First-principles data

Crystal  Symmetry  Functional  Interband ε2 (3 eV)  Interband ε2 (5 eV)
cubic CuNiScZr  F-43m  r2SCAN meta-GGA  9.2  8.4
hexagonal CuIn3Pd2Sc3  P-62m  r2SCAN meta-GGA  14  8.2